Calculated properties

La₃Rh₇Pt₂ in R3̄m; DFT-r2SCAN; per-atom electron population of the occupied La(5d) states: 2.1; E_F-referenced center of mass of the occupied La 5d partial DOS: -2.56 eV; per-atom electron population of the occupied La(4f) states: 0.2; E_F-referenced center of mass of the occupied La 4f partial DOS: -1.74 eV; per-atom electron population of the occupied Rh(4d) states: 8.2; E_F-referenced center of mass of the occupied Rh 4d partial DOS: -2.30 eV
a-Co₇₅Nb₁₀Si₁₅; DFT-r2SCAN (remark: a learned potential made the glass; some cells are partly ordered); harmonic c_V at 100 K: 0.227 J/g·K; harmonic c_V at 150 K: 0.309 J/g·K; harmonic c_V at 200 K: 0.353 J/g·K; harmonic c_V at 250 K: 0.378 J/g·K; harmonic c_V at 300 K: 0.393 J/g·K; harmonic c_V at 400 K: 0.409 J/g·K
YPt₂B₂ in C2/c; DFT-r2SCAN; first-neighbor distance r(B–B): 1.83 Å; Pt–B nearest-neighbor distance: 2.12 Å; Y–B nearest-neighbor distance: 2.83 Å
Rb₂Li₁₄Pb₃O₁₄ in Immm; DFT-r2SCAN; root-mean-square displacement of rubidium atoms along a at 298 K: 0.127 Å; rms displacement of Rb along the b axis at 298 K: 0.157 Å; rms vibrational amplitude of rubidium in the c direction at 298 K: 0.130 Å; root-mean-square displacement of lithium atoms along a at 298 K: 0.099 Å; rms displacement of Li along the b axis at 298 K: 0.116 Å; rms vibrational amplitude of lithium in the c direction at 298 K: 0.111 Å
Lu₃Se₄ in R3̄m; r2SCAN+rVV10; mass density: 7.95 g/cm^3; atomisation energy per atom: 5.45 eV/atom; density of states at the Fermi energy: 0.204 per eV per atom
BaBiNbO₆ in P3̄1c; r2SCAN with spin–orbit coupling; valence-band spin splitting: 0.00 meV; linear-in-k valence-band spin-splitting parameter: 0.00 eV Å; CB spin splitting: 0.00 meV; conduction-band spin-splitting coefficient α: 0.00 eV Å
NaBH4 in P42/nmc, Mg on Na's site; r2SCAN with HSE06 band edges (remark: further charges may be stable); zero-phonon transition energy for hole capture by the q = -1 defect: 6.12 eV; reorganisation energy λ for hole capture by a centre of charge -1: 1.52 eV; average phonon energy for hole capture in charge state -1: 50 meV; lower-bound estimate of the Huang–Rhys parameter S for hole trapping in charge state -1: 30.6; classical hole capture barrier (q = -1): 3.48 eV; PL band maximum ħω_max for radiative capture of a VBM hole in charge state -1: 4.60 eV
CsAg₃Se₂ in C2/m, n-type carriers; r2SCAN with spin–orbit coupling (remark: The undoped crystal's own electrons and holes change the coefficient by 10 μV/K or more up to 10¹⁸ per cm³ at 600 K and up to 10¹⁹ at 900 K, and the second set's often at heavier doping and lower temperature too. Those values hang on the gap, and on giving electrons and holes the same relaxation time. r2SCAN usually makes a gap too narrow. HSE06 gives these bands a gap of 0.94 eV); thermopower S with 1e+18 carriers/cm³ at 600 K: -356 μV/K; thermopower S with 1e+19 carriers/cm³ at 600 K: -202 μV/K
CaLa₃Ir in P1̄; DFT-r2SCAN; average volume per atom: 36.6 Å³/atom
Ni2Zn3Si in Fd-3m; r2SCAN+DMFT at 600 K with a fixed double counting; magnetic-ion contribution to the states at the poorer edge of the DMFT gap (0 if there is no gap or a wide band sets it): 0.00 %
tetragonal HfO₂ (100) deposited on cubic BaF₂ (110); r2SCAN+rVV10; work of separation: 1.08 J m⁻²; shortest nearest-neighbour distance across the interface: 2.13 Å; dipole-induced potential shift at the interface: 2.21 eV
TaZnAg in P4/nmm; DFT-HSE06 (remark: doubtful: it includes the strain energy of another functional's geometry); E_f: 0.01 eV/atom